First-principles data

When Ag₂Al₂Te₃Se in C2 is calculated with HSE06+D3, the total spin moment per formula unit is 0.00 μB. When Ti3PtCo2 in P4/mmm is calculated with PBEsol+SOC, the total spin moment per formula unit is 0.99 μB. We ran r2SCAN+rVV10 on Cs3BiO4 in Pmmn and found that its total spin moment per formula unit is 0.00 μB. When TiFeNiGa in F-43m is calculated with mBEEF (remark: not the ground state; doubtful), the total spin moment per formula unit is 1.01 μB. When ZrSnSe₄ in Imm2 is calculated with optB86b-vdW, the total spin moment per formula unit is 0.00 μB. When ZrGa₂ in Cmmm is calculated with r2SCAN, the total spin moment per formula unit is 0.00 μB. We ran PBE on Ni₃Cu in Cmmm and found that its total spin moment per formula unit is 1.38 μB. We ran r2SCAN+rVV10 on CdZnS2 in P-4m2 and found that its total spin moment per formula unit is 0.00 μB. We ran r2SCAN+U on Ni₃₈TeO₄₀ in Cm and found that its total spin moment per formula unit is 0.00 μB. When Ba₂Be₃B₂O₈ in R32 is calculated with r2SCAN, the total spin moment per formula unit is 0.00 μB. When anti-K2NiF4-type K₄OBr₂ is calculated with rev-vdW-DF2, the total spin moment per formula unit is 0.00 μB. We ran PBE+U on EuRhGe in P213 (remark: another spin order may be lower) and found that its total spin moment per formula unit is 7.15 μB. When Ti₂CuB₃ in Cmcm is calculated with r2SCAN, the total spin moment per formula unit is 0.00 μB. We ran r2SCAN+U+rVV10 on ZrV2O5 in P21/c and found that its total spin moment per formula unit is 0.00 μB. We ran r2SCAN on RuIrO₄ in Cmmm and found that its total spin moment per formula unit is 0.00 μB. When Rh2Pt4GeSi in Cm is calculated with r2SCAN, the total spin moment per formula unit is 0.00 μB. When Cu₃AlNi₂O₆ in C2/m is calculated with SCAN+rVV10 (remark: another spin order may be lower), the total spin moment per formula unit is 2.00 μB. We ran r2SCAN on USbAs in P4/nmm and found that its total spin moment per formula unit is 0.00 μB. We ran r2SCAN on KMoF4 in Cmcm and found that its total spin moment per formula unit is 0.00 μB. When Ti₂BS in P6₃/mmc is calculated with PBE, the total spin moment per formula unit is 0.00 μB. We ran r2SCAN+rVV10 on SrPd₂Bi₂ in P2₁/m and found that its total spin moment per formula unit is 0.00 μB. We ran r2SCAN on AlV₆S₁₂ in Imm2 and found that its total spin moment per formula unit is 9.00 μB. We ran r2SCAN on Ga₂Ti₇O₆ in C2/m and found that its total spin moment per formula unit is 0.00 μB. We ran r2SCAN+rVV10 on LiCrP2Se6 in C2 (remark: the magnetic order is undecided) and found that its total spin moment per formula unit is 3.0 μB. We ran r2SCAN on NiZrN₂ in I4₁/amd and found that its total spin moment per formula unit is 0.00 μB. We ran r2SCAN on TiSiO₄ in Cmmm and found that its total spin moment per formula unit is 0.00 μB. We ran rev-vdW-DF2 on Pd2Te3 in P63/mmc and found that its total spin moment per formula unit is 0.00 μB. When Li₂SnV₃O₈ in Cc is calculated with r2SCAN, the total spin moment per formula unit is 5.00 μB. We ran r2SCAN+rVV10 on PNCl2 in Cmc21 and found that its total spin moment per formula unit is 0.00 μB. When Ti₂MnIr₂CoAl₂ in P-4m2 is calculated with LDA (VWN), the total spin moment per formula unit is 0.00 μB. We ran HSE06 on SrV₃NSe₄ in P2/m (remark: the magnetic order is undecided) and found that its total spin moment per formula unit is 2.00 μB. When PtPd2Ni in Pmm2 is calculated with PBEsol (remark: another spin order may be lower), the total spin moment per formula unit is 1.70 μB.